DFT results

[r2SCAN] HfRhPdPt (space group Pmmm): rhodium electric field gradient (Vzz) = -4.83 ×10²¹ V/m², Rh quadrupolar asymmetry parameter ηQ = 0.12